{"formula": "cubic cadmium sulfide", "sg": "F-43m", "xc": "r2SCAN meta-GGA", "specific heat capacity at room temperature [J g⁻¹ K⁻¹]": 0.322}
{"formula": "Ga3AlO6", "sg": "R-3", "xc": "r2SCAN meta-GGA", "specific heat capacity at room temperature [J g⁻¹ K⁻¹]": 0.546}